- trigonal Tm2O2S (0001) on monoclinic Y2SiO5 (20-1): r2SCAN+rVV10 with HSE06 band edges (remark: 4f levels left out) band offset VBM(film) − VBM(substrate) 1.27 eV, band offset CBM(film) − CBM(substrate) -1.16 eV
- orthorhombic BiF3 (100) on monoclinic SrGeO3 (10-1): r2SCAN+rVV10 with HSE06 band edges band offset VBM(film) − VBM(substrate) -0.55 eV
- β-K2SO4 (001) on cubic ErNiSb (110): r2SCAN+rVV10 with HSE06 band edges (remark: 4f levels left out) band offset VBM(film) − VBM(substrate) -4.92 eV, band offset CBM(film) − CBM(substrate) 2.27 eV
- Fm-3m CsH(110) on R-3m RbLuSe2(10-14): r2SCAN+rVV10 with HSE06 band edges band offset VBM(film) − VBM(substrate) -0.34 eV, band offset CBM(film) − CBM(substrate) 0.23 eV
- R3m InSe(0001) on P-3m1 CaZn2P2(0001): r2SCAN+rVV10 with HSE06 band edges band offset VBM(film) − VBM(substrate) -1.41 eV, band offset CBM(film) − CBM(substrate) -1.79 eV
- rock-salt MgO (100) on rhombohedral NaScO2 (10-14): r2SCAN+rVV10 with HSE06 band edges band offset VBM(film) − VBM(substrate) -0.0308 eV, band offset CBM(film) − CBM(substrate) 0.875 eV
- cubic CdS (110) on tetragonal AlInP2 (100) [zincblende (110)]: r2SCAN+rVV10 with dielectric-dependent hybrid r2SCAN band edges (remark: not checked against measurements) band offset VBM(film) − VBM(substrate) -1.13 eV, band offset CBM(film) − CBM(substrate) -0.90 eV
- hexagonal WSe2 (0001) on monoclinic YTaO4 (001): r2SCAN+rVV10 with HSE06 band edges band offset VBM(film) − VBM(substrate) 3.42 eV, band offset CBM(film) − CBM(substrate) -0.79 eV
- orthorhombic YCuS2 (100) on scheelite-type CaZnF4 (101): r2SCAN+rVV10 with HSE06 band edges band offset VBM(film) − VBM(substrate) 4.99 eV, band offset CBM(film) − CBM(substrate) -0.18 eV
- olivine-type Ca2GeO4 (101) on InSe (0001) [P-6m2]: r2SCAN+rVV10 with HSE06 band edges band offset VBM(film) − VBM(substrate) -0.309 eV, band offset CBM(film) − CBM(substrate) 4.04 eV